The 151Eu nuclear gamma resonance (NGR) spectrum of EuAl [Pmmn, No. 59] was studied in DFT (r2SCAN), where its ⟨δ⟩ relative to EuF3 equals -7.1 mm/s. Within DFT (r2SCAN), the 151Eu nuclear gamma resonance (NGR) spectrum of BaSrEuBiO6 [P-1, No. 2] is found to have a ⟨δ⟩ relative to EuF3 of 2.6 mm/s.